DFT results

| Crystal | Space group | System | Method | Remark | Result |
|---|---|---|---|---|---|
| ThBi | R-3m | -1% uniaxial deformation along [0001] | PBEsol | - | unit cell dimension a 3.645 Å; cell length c 15.60 Å; ρ<sub>calc</sub> 12.25 g cm⁻³; average nearest-neighbor distance 3.344 Å; shortest Bi–neighbor distance in the first coordination shell 3.344 Å; maximum first-shell bond length around bismuth 3.645 Å |
| CrPaTe<sub>4</sub> | C2/m | - | r²SCAN+rVV10 | - | ΔE<sub>f</sub> -0.69 eV per atom |
| Ca2AlSn2 | C2/m | - | r2SCAN | - | free-carrier plasma energy without interband screening 2.24 eV; smallest principal Drude plasma energy ħω_p 1.95 eV; energy of the lowest plasmon mode 12.65 eV; total solar absorptance of an opaque surface 49 %; fraction of daylight transmitted by a 10-nm-thick film 22 %; energy width ΔE of the hyperbolic window 0.00 eV |
| Sr<sub>2</sub>MnO<sub>3</sub> | Immm | +1% uniaxial deformation along [010] | r2SCAN | - | unit cell dimension a 3.567 Å; lattice parameter b 3.933 Å; cell length c 12.66 Å; ρ<sub>calc</sub> 5.202 g cm⁻³; average nearest-neighbor distance 2.141 Å; shortest O–neighbor distance in the first coordination shell 1.953 Å |
| ZnInGaSe<sub>3</sub>S | P1 | - | r²SCAN+rVV10 | - | average phonon frequency of the Zn atoms 146 cm⁻¹; average phonon frequency of the In atoms 127 cm⁻¹; average phonon frequency of the Ga atoms 179 cm⁻¹; average phonon frequency of the Se atoms 154 cm⁻¹; average phonon frequency of the S atoms 255 cm⁻¹ |
| Zn<sub>2</sub>GaF<sub>8</sub> | P-1 | - | HSE06 | - | calculated VBM–CBM gap 0.35 eV |
| P63mc CdS(10-10) on P63/mmc Sc2O2S(0001) | - | - | r²SCAN+rVV10 | - | work of interfacial separation 0.389 J/m^2; shortest interatomic distance across the interface 2.46 Å; interfacial dipole 0.605 eV |
| Sr2Pd3GeSb4 | P-4m2 | - | r2SCAN | - | interband ε<sub>2</sub> at 3 eV 12; interband ε<sub>2</sub> at 5 eV 7.4 |
| hafnium trisulphide | P2<sub>1</sub>/m | - | r²SCAN+rVV10 shifted to the HSE06 gap | - | calculated blueshift of the absorption onset from the bandgap 0.41 eV; direct-transition absorption onset at α = 10 × 10⁴ cm⁻¹ 2.80 eV; α at 589 nm (direct transitions only) 0.030 per μm; photovoltaic efficiency limit of a 0.5 μm film from direct optical transitions 12.6 % |
| amorphous Si2N2O | - | V on Si's site, mean over sites | r2SCAN | the same calculation in HSE06 failed its lab check in oxides; a learned potential made the glass | (1+/0) CTL above the VBM 0.39 eV; (0/1-) CTL above the VBM 1.89 eV; (1-/2-) CTL above the VBM 3.48 eV |
| LaCuSe<sub>2</sub> | P3m1 | - | r²SCAN+rVV10 | - | electron effective mass for density of states calculations 3.0 m₀; conduction band effective density of states N<sub>c</sub> at 300 K 1.3e+20 per cm³; spacing of the two lowest CBs 1.10 eV; effective mass (holes) 0.69 m₀; hole DOS mass m<sub>dh</sub> 1.3 m₀; effective density of states in the valence band at 300 K 3.6e+19 per cm³ |
| Pd<sub>8</sub>Ga<sub>2</sub>Te | C2/m | - | r2SCAN | - | interband ε<sub>2</sub> at 0.5 eV 68; interband ε<sub>2</sub> at 0.75 eV 41; interband ε<sub>2</sub> at 1 eV 30; interband ε<sub>2</sub> at 1.25 eV 24; interband ε<sub>2</sub> at 1.5 eV 22; interband ε<sub>2</sub> at 2 eV 17 |